r²SCAN with HSE06 band edges gives a V_Ba center in BaSi6ON8 in No. 44 (at the chemical potential limit most favorable to the defect) a defect formation energy at mid-gap of 2.34 eV.
r²SCAN with HSE06 band edges predicts that an O_Sb center in Li3SmSb2 in No. 164 (at the chemical potential limit most favorable to the defect) has a defect formation energy at mid-gap of 1.83 eV.
r²SCAN+rVV10 with HSE06 band edges gives a Se_Te center in ZrGeTe4 in No. 36 (4a position (0, 0.22, 0.42), optimal growth conditions for forming this defect) a defect formation energy at mid-gap of 0.04 eV.
r²SCAN with HSE06 band edges predicts that a Ca_Cu center in chalcopyrite-type CuPN2 (assuming phase equilibrium with the bulk decomposition products) has a defect formation energy at mid-gap of 3.07 eV.
r²SCAN with HSE06 band edges predicts that a Be_B center in cristobalite-type BAsO4 (at the chemical potential limit most favorable to the defect) (remark: further charges may be stable) has a defect formation energy at mid-gap of 0.55 eV.
r²SCAN+rVV10 with HSE06 band edges predicts that a Sr_i center in Sr2ZnP2 in No. 36 (at the chemical potential limit most favorable to the defect) (remark: further charges may be stable) has a defect formation energy at mid-gap of 2.19 eV.
r²SCAN with HSE06 band edges gives a V_Rb center in RbZn2(BO3)Cl2 in No. 155 (at the chemical potential limit most favorable to the defect) a defect formation energy at mid-gap of 0.41 eV.
r²SCAN with HSE06 band edges gives a N_O center in NaRhZrO4 in No. 74 (Wyck. 8h, x/a = 0, y/b = 0.05, z/c = 0.25, allowed chemical potentials that minimize the defect's E_f) a defect formation energy at mid-gap of 2.65 eV.
r²SCAN+rVV10 with HSE06 band edges predicts that a N_Se center in Al4SnSe7 in No. 7 (2a position (0.21, 0.24, 0.93), optimal growth conditions for forming this defect) (remark: further charges may be stable) has a defect formation energy at mid-gap of 1.20 eV.
r²SCAN+rVV10 with HSE06 band edges gives a V_O center in Bi6TeO12 in No. 148 (Wyckoff position 18f (0.04, 0.2, 0.39), at the chemical potential limit most favorable to the defect) (remark: further charges may be stable) a defect formation energy at mid-gap of 1.17 eV.
r²SCAN with HSE06 band edges gives a N_S center in Cu2HgSiSe3S in No. 8 (at the chemical potential limit most favorable to the defect) a defect formation energy at mid-gap of 2.80 eV.
r²SCAN with HSE06 band edges gives Zr on Y's site in YF3 in P63/m (in the growth that favours it most) a defect formation energy at mid-gap of -1.30 eV.
r²SCAN with HSE06 band edges gives As on Se's site in PtGeSe in Pca21 (in the growth that favours it most) a defect formation energy at mid-gap of 0.39 eV.
r²SCAN with HSE06 band edges gives Mg vacancy in clinoenstatite (MgSiO3) in P21/c (site 4e at 0.24 0.01 0.46, in the growth that favours it most) a defect formation energy at mid-gap of 1.32 eV.
r²SCAN with HSE06 band edges predicts that Cl on O's site in Li8PbO6 in R-3 (in the growth that favours it most) (remark: further charges may be stable) has a defect formation energy at mid-gap of 1.65 eV.
r²SCAN with HSE06 band edges predicts that As vacancy in FeAsS in P21/c (in the growth that favours it most) (remark: further charges may be stable) has a defect formation energy at mid-gap of 2.47 eV.
r²SCAN with HSE06 band edges predicts that a N_O center in Bi2S6O21 in No. 2 (2i site at (0.26, 0.72, 0.44), under the growth conditions most favorable for the defect) has a defect formation energy at mid-gap of 2.25 eV.
r²SCAN with HSE06 band edges gives a v_Ba center in BaZn3V2O8(OH)2 in No. 166 (at the chemical potential limit most favorable to the defect) (remark: By its imaginary polar vibration the perfect crystal would distort at 0 K, and these numbers are for the undistorted form) a defect formation energy at mid-gap of 0.77 eV.
r²SCAN with HSE06 band edges predicts that an O_S center in K3Ge(OH)S3·H2O in No. 2 (2i site at (0.16, 0.89, 0.74), in equilibrium with the host's decomposition products) (remark: further charges may be stable) has a defect formation energy at mid-gap of 0.36 eV.
r²SCAN with HSE06 band edges predicts that a N_O center in La2SiO5 in No. 15 (Wyckoff position 8f (0.12, 0.22, 0.31), at the chemical potential limit most favorable to the defect) has a defect formation energy at mid-gap of 1.27 eV.
r²SCAN with HSE06 band edges gives a S_O center in β-Mg2P2O7 (Wyckoff site 8j, x = 0.23, y = 0.15, z = 0.22, optimal growth conditions for forming the defect) (remark: further charges may be stable) a defect formation energy at mid-gap of 1.10 eV.
r²SCAN with HSE06 band edges gives an O_i center in Bi3(TeO6)(BO3) in No. 173 (at the chemical potential limit most favorable to the defect) a defect formation energy at mid-gap of 1.96 eV.
r²SCAN with HSE06 band edges gives a V_Cu center in Cu2MgO4 in No. 88 (assuming phase equilibrium with the bulk decomposition products) (remark: further charges may be stable) a defect formation energy at mid-gap of 1.80 eV.
r²SCAN with HSE06 band edges gives a N_S center in RbLiHfS3 in No. 63 (Wyckoff position 8f (0, 0.38, 0.54), at the chemical potential limit most favorable to the defect) a defect formation energy at mid-gap of 1.52 eV.